* Zn2GeSiP4 (No. 121): HSE06 hybrid DFT electron effective mass 0.20 electron masses
* SbGa3Se4Te2 (Cm): DFT (PBEsol) electron effective mass 0.45 electron masses
* Al7P2As2Sb3 (No. 160): HSE06 hybrid DFT (remark: doubtful) electron effective mass 0.35 electron masses
* SrHOBr (P63mc): TASK electron effective mass 0.40 electron masses
* InScN2 (Pmc21), on the lattice of InGaN2: r2SCAN meta-GGA electron effective mass 0.38 electron masses
* ZnRh2Te4 (No. 227): r²SCAN+rVV10 electron effective mass 0.54 electron masses
* La2SiO4I2 (P-1): r²SCAN+rVV10 electron effective mass 12.00 electron masses
* Hg2Ge2P3Sb (No. 5): HISS+SOC electron effective mass 0.06 electron masses
* Pb4Sn2S3Te3 (P3m1): TASK (remark: doubtful) electron effective mass 0.18 electron masses
* Zn2Pd3O8 (C2/m): r2SCAN meta-GGA electron effective mass 1.20 electron masses
* Na2C6O4Br2·4H2O (No. 2): r²SCAN+rVV10 electron effective mass 15.00 electron masses
* InCrSe3 (No. 36): r²SCAN+rVV10 electron effective mass 10.00 electron masses
* HgCdSSe (No. 160): HLE16 electron effective mass 0.13 electron masses
* Cs3LiPa2Se6 (No. 12): r²SCAN+rVV10 electron effective mass 2.10 electron masses
* NaSbTe2 (P1), P1 order with 58% unlike pairs: DFT (PBEsol) (remark: doubtful) electron effective mass 0.20 electron masses
* C13H19BO3 (No. 2): r²SCAN+rVV10 electron effective mass 9.60 electron masses
* Zn3Se2S (Cc): r2SCAN meta-GGA electron effective mass 0.16 electron masses
* Pb2CuUS5 (No. 36): r2SCAN meta-GGA electron effective mass 12.00 electron masses
* Fr2Tl2IBr3 (Pm): r2SCAN meta-GGA electron effective mass 0.44 electron masses
* Sr3CdIn6O12Te (No. 160): r2SCAN meta-GGA electron effective mass 0.36 electron masses
* La2Cl5 (No. 11): r²SCAN+rVV10 electron effective mass 6.50 electron masses
* C11H15N3O6S (No. 4): r²SCAN+rVV10 electron effective mass 9.10 electron masses
* tristrontium aluminate (Sr3Al2O6) (No. 139): PBEsol+D3(BJ) electron effective mass 0.55 electron masses
* Rb2Al2O(PO4)2 (No. 2): r2SCAN meta-GGA electron effective mass 0.49 electron masses
* La2AlInO6 (R-3): r2SCAN meta-GGA electron effective mass 0.94 electron masses
* Ti4Sb2O11 (No. 15): HSE06 with spin-orbit coupling where it matters, over all directions electron effective mass 1.55 electron masses
* CsMg4P3 (No. 123): r2SCAN meta-GGA electron effective mass 0.36 electron masses
* scheelite lutetium orthovanadate, +1.6% (001) biaxial strain: mTASK electron effective mass 2.46 electron masses
* RbPb2P5O15 (Pc): r2SCAN meta-GGA electron effective mass 1.20 electron masses
* CuGaSi2O6 (No. 146), at p = 20 GPa: GLLB-SC electron effective mass 0.42 electron masses
* CsNdO2 (No. 194): r2SCAN meta-GGA electron effective mass 0.52 electron masses
* Al2SiSe (No. 122): r2SCAN meta-GGA electron effective mass 0.43 electron masses